Task: estimate the DFT-r2SCAN result for tetragonal Sc₂FeAu (space group P4/mmm).
Answer: real permittivity ε′ at 633 nm -1.7 and imaginary part of the dielectric function at 633 nm 13

Task: estimate the DFT-r2SCAN result for orthorhombic Sr₂RhAu (space group Amm2).
Answer: real permittivity ε′ at 633 nm 0.48 and imaginary part of the dielectric function at 633 nm 17

Q: What does DFT-r2SCAN give for hexagonal Ni₃Zn₄ (space group P6₃/m)?
A: The real permittivity ε′ at 633 nm is -8.1 and the imaginary part of the dielectric function at 633 nm is 15.

Q: What does DFT-r2SCAN give for rhombohedral EuNpP₂ (space group R3̄m)?
A: The imaginary part of the dielectric function at 633 nm is 8.9.

Q: What does DFT-r2SCAN give for tetragonal HfCr₂Al₄ (space group I4/mmm)?
A: The real permittivity ε′ at 633 nm is 6.4 and the imaginary part of the dielectric function at 633 nm is 24.

Q: What does DFT-r2SCAN give for cubic ZrFe₄Ni (space group F4̄3m)?
A: The real permittivity ε′ at 633 nm is -9.0 and the imaginary part of the dielectric function at 633 nm is 30.

Q: What does DFT-r2SCAN give for tetragonal Hf₂CrRh (space group P4/mmm)?
A: The real permittivity ε′ at 633 nm is 0.47 and the imaginary part of the dielectric function at 633 nm is 17.

Q: What does DFT-r2SCAN give for Hf4C3N (space group R-3m)?
A: The real permittivity ε′ at 633 nm is 4.2 and the imaginary part of the dielectric function at 633 nm is 6.3.

Q: What does DFT-r2SCAN give for trigonal HfTiAsP (space group P3̄m1)?
A: The real permittivity ε′ at 633 nm is 2.2 and the imaginary part of the dielectric function at 633 nm is 20.

Q: What does DFT-r2SCAN give for monoclinic Mg₃Au₇ (space group C2/m)?
A: The real permittivity ε′ at 633 nm is -16 and the imaginary part of the dielectric function at 633 nm is 11.

Task: estimate the DFT-r2SCAN result for VW4Mo3 (space group Immm).
Answer: real permittivity ε′ at 633 nm -1.3 and imaginary part of the dielectric function at 633 nm 28

Q: What does r2SCAN+rVV10 give for monoclinic AuTe₂Br (space group Cm)?
A: The real permittivity ε′ at 633 nm is 7.8 and the imaginary part of the dielectric function at 633 nm is 18.

Q: What does DFT-r2SCAN give for Tb5S7 (space group C2/m)?
A: The real permittivity ε′ at 633 nm is 4.3 and the imaginary part of the dielectric function at 633 nm is 1.2.

Q: What does DFT-r2SCAN give for tetragonal V₄WFe (space group P4/mmm)?
A: The real permittivity ε′ at 633 nm is -0.20 and the imaginary part of the dielectric function at 633 nm is 28.

Q: What does DFT-r2SCAN give for monoclinic Ag₄Zn₅Al₂ (space group P2/m)?
A: The real permittivity ε′ at 633 nm is -19 and the imaginary part of the dielectric function at 633 nm is 33.

Q: What does DFT-r2SCAN give for cubic ZrPdAgAl (space group F4̄3m)?
A: The real permittivity ε′ at 633 nm is 1.1 and the imaginary part of the dielectric function at 633 nm is 13.

Q: What does DFT-r2SCAN give for tetragonal LaYInAl (space group P4mm)?
A: The real permittivity ε′ at 633 nm is -4.9 and the imaginary part of the dielectric function at 633 nm is 27.

Q: What does DFT-r2SCAN give for MgHfZr (space group I4mm)?
A: The real permittivity ε′ at 633 nm is -0.79 and the imaginary part of the dielectric function at 633 nm is 28.

Task: estimate the DFT-r2SCAN result for hexagonal MgPtIn (space group P6̄2m).
Answer: real permittivity ε′ at 633 nm -17 and imaginary part of the dielectric function at 633 nm 16

Task: estimate the DFT-r2SCAN result for orthorhombic Zr₅Ga₂Bi₂ (space group Cmce).
Answer: real permittivity ε′ at 633 nm 4.1 and imaginary part of the dielectric function at 633 nm 16

Task: estimate the DFT-r2SCAN result for orthorhombic Sc₆Ag₅Zn (space group Cmmm).
Answer: real permittivity ε′ at 633 nm -1.9 and imaginary part of the dielectric function at 633 nm 7.5

Task: estimate the DFT-r2SCAN result for rhombohedral Sr₆PdPt (space group R3̄).
Answer: real permittivity ε′ at 633 nm -7.8 and imaginary part of the dielectric function at 633 nm 6.8

Task: estimate the DFT-r2SCAN result for orthorhombic La₂Mg₃In₄ (space group Cmce).
Answer: real permittivity ε′ at 633 nm -8.5 and imaginary part of the dielectric function at 633 nm 22

Q: What does DFT-r2SCAN give for tetragonal SrMnCoP₂ (space group I4̄m2)?
A: The real permittivity ε′ at 633 nm is 3.8 and the imaginary part of the dielectric function at 633 nm is 11.